Calculated properties

At the r2SCAN meta-GGA level, tetragonal Zr2NiPdCu2Ga2 [No. 115] shows an absorption cross section per unit volume of a small sphere in water from 400 to 700 nm of 13 μm²/μm³ and an absorption cross section per unit volume of a small sphere in water from 700 to 1350 nm of 5.4 μm²/μm³.
At the HSEsol level, NbRuSb half-Heusler (-1.2% biaxial strain in the (001) plane) shows a calculated Eg (direct) of 2.220 eV.
At the HSEsol level, NaLuS2 [R-3m] shows a calculated band gap of 3.19 eV.
At the a photodiode's simulation (drift-diffusion, with HSE06's gap and AMSET on r2SCAN's bands) level, SrGe2O5 [P-1] (wavelength: 193, thickness: 2000, diameter: 80, bias: 5, gap: HSE06, bands: semilocal) shows a photodiode cut-off frequency of 6.01 GHz, a QE at 193 nm of 100 %, an efficiency-bandwidth product of 6.01 GHz and a photocurrent density at saturation of 525.1 A/cm².
According to SOGGA, In3AlAsSb3 [Pm] has a Debye characteristic temperature from elastic data of 215.1 K.
According to r2SCAN+rVV10, hexagonal ruthenium(III) bromide (RuBr3) [No. 193] has a ħω_p (intraband, unscreened) of 1.97 eV, a minimum unscreened ħω_p over polarizations of 0.88 eV, an energy of the lowest plasmon mode of 1.25 eV, a spectral width of the transmission window above the plasmon of 0.59 eV, a solar absorptance of an opaque sample of 74 % and a T_lum (film thickness 10 nm) of 59 %.
According to r2SCAN+rVV10 with HSE06 band edges, a Sc(In) center in rhombohedral ScInSe2 (scandium indium selenide) [No. 160] (in the growth that favours it most) (remark: further charges may be stable) has a midgap formation energy of 2.18 eV.
At the r2SCAN meta-GGA level, cubic Rb2NaRhF6 (rubidium sodium rhodium fluoride) [No. 225] shows an avg. on-site spring constant k of Rb of 40 N/m, an avg. on-site spring constant k of Na of 70 N/m, an avg. on-site spring constant k of Rh of 605 N/m and an avg. on-site spring constant k of F of 117 N/m.
According to r2SCAN meta-GGA, the (101) surface plane of tetragonal Co4Ga intermetallic [No. 87] (terminated by half a layer of Ga over Co) has a directionally averaged tensile surface stress of 2.2 N/m.
At the r2SCAN+rVV10 level, tetragonal Cs2EuBr4 (cesium europium bromide) [No. 139] shows an effective mass of electrons in the (001) plane of 0.38 m_e and an electron effective mass me* along the c direction of 3.2 m_e.
According to r2SCAN+rVV10, against HSE06's band edges, a Cu(Mg) center in tetragonal MgBeSn2As4 (magnesium beryllium tin arsenide) [No. 82] has an energy of the defect's acceptor level (E_VBM = 0) of 0.36 eV and a min(ET − EV, EC − ET) for the deepest defect level of 0.36 eV.
According to r2SCAN meta-GGA, orthorhombic AgHg2BS4 [No. 31] has an upper bound on the polarization switching barrier of 155 meV/atom, a potential-well depth of the polar phase (upper limit) of 155 meV/atom, an ideal polarisation reversal field (upper limit) of 25.5 MV/cm and a total-energy difference E(nonpolar reference) − E(polar) of 155 meV/atom.
According to BLYP, the (110) surface plane of cubic TiMnRhGe (titanium manganese rhodium germanide) [No. 216] (12.6 Å film) (remark: doubtful: it includes the strain energy of another functional's geometry) has an E_surf of 1.18 J/m^2.
According to r2SCAN meta-GGA, monoclinic Cu4MgSn intermetallic [No. 12] (on the lattice of Cu4ZnSn) has a calculated band gap of 0.00 eV.
At the r2SCAN+rVV10 level, P63/mmc Ti(10-11) on P-1 Te3SeO8(001) (remark: this method failed a lab check: work of separation) shows a separation work of 6.87 J/m^2.
At the r2SCAN meta-GGA level, Hf4VBi2 [I4/mcm] shows an average imaginary part of the interband relative permittivity (800–2500 nm) of 20.
According to PET-OMat-S (machine-learned potential), monoclinic CoRuSb2 (cobalt ruthenium antimonide) [No. 11] has an isotropic shear modulus μ (Hill approximation) of 61.41 GPa, a VRH-averaged elastic modulus E of 158.8 GPa, a Poisson's ratio (Hill) of 0.293, a longitudinal sound velocity vl (polycrystalline) of 4.739 km s⁻¹, a transverse elastic wave velocity in the polycrystal of 2.565 km s⁻¹ and a Debye characteristic temperature from elastic data of 325.5 K.
According to r2SCAN meta-GGA, tetragonal CaMg8Ga4 intermetallic [No. 139] has a Ga NQCC (absolute value) of 15.4 MHz and a frequency of the uppermost Ga NQR line of 7.84 MHz.
According to r2SCAN meta-GGA, the (106) surface of Fe2Pd3CuAl6 [P4/mmm] has an electron work function of 4.76 eV.
At the TASK level, GaAlBAs3 [C2221] shows a calculated Eg (direct) of 1.920 eV.
At the r2SCAN+rVV10 level, Ba8Rh2N [C2/m] shows a Ba 5p orbital occupancy per atom of 6.0, an occupied Ba 5p band center relative to the Fermi level of -14.10 eV, a Rh 4d orbital occupancy per atom of 9.1, an occupied Rh 4d band center relative to the Fermi level of -1.81 eV, a N 2p orbital occupancy per atom of 4.7 and an occupied N 2p band center relative to the Fermi level of -2.02 eV.
At the r2SCAN meta-GGA level, ZnGaON [Pca21] (remark: signs depend on the cell's orientation) shows a second-order NLO tensor element d33 of -3.73 pm/V, a second-order NLO tensor element d31 of 1.03 pm/V and a second-order NLO tensor element d32 of 0.70 pm/V.
At the DFT-LDA level, trigonal HfZrSe3Te [No. 156] shows a DOS within ~0.2 eV of EF of 0.218 states/eV per atom.
According to r2SCAN meta-GGA, orthorhombic LiLu2AgMg8S12 [No. 22] has a D_calc of 3.93 g/cm3, an energy relative to competing phases of 22 meV/atom and an E_coh of 4.28 eV per atom.
According to r2SCAN+U, a V(Sr)[0] center in triclinic SrTi4O8 (strontium titanium oxide) [No. 2] (Sr-rich) has a Δμ_tot of 0.0 μB.
At the r2SCAN+rVV10 level, the NbIr(101) (P4/mmm)/NbP(001) (I41md) interface, lattice match 2 shows a closest atomic contact across the interface of 2.63 Å.
According to r2SCAN meta-GGA, tetragonal Y2Au4GaAl3 intermetallic [No. 115] has an electronic density of states at the Fermi level N(EF) of 0.40 per eV per atom.
At the vdW-DF-cx level, monoclinic Sr2W3O8 (strontium tungsten oxide) [No. 12] shows a DOS within ~0.4 eV of EF of 0.144 states/eV per atom.
At the r2SCAN meta-GGA level, monoclinic Th2C2Se [No. 15] shows a formation enthalpy of -1.11 eV per atom.
According to r2SCAN meta-GGA, tetragonal iron trialuminide (FeAl3) [No. 136] has a wavenumber of the lowest-lying optical phonon at the Brillouin zone centre (negative if imaginary) of 109.3 1/cm.
According to r2SCAN meta-GGA, tetragonal Sc5CSe4 [No. 87] has a Sc 3d orbital occupancy per atom of 1.9, an occupied Sc 3d band center relative to the Fermi level of -3.22 eV, a C 2p orbital occupancy per atom of 3.5, an occupied C 2p band center relative to the Fermi level of -2.78 eV, a Se 4p orbital occupancy per atom of 4.8 and an occupied Se 4p band center relative to the Fermi level of -4.87 eV.
According to r2SCAN meta-GGA, orthorhombic Sc4ZnGa3 intermetallic [No. 25] has a Ga 4p orbital occupancy per atom of 2.7 and an occupied Ga 4p band center relative to the Fermi level of -2.39 eV.